DFT results

Within DFT-r2SCAN, Sc2Zn3Al3 [Pmmm, No. 47] is found to have a bulk resistivity times mean free path along the axis where the product is largest of 16.0 ×10⁻¹⁶ Ω m². Ta3MnFe8 [R3m] was studied in DFT-r2SCAN, where its bulk resistivity times mean free path along the axis where the product is largest equals 19.6 ×10⁻¹⁶ Ω m² and its transport spin polarization Pt equals 3 %.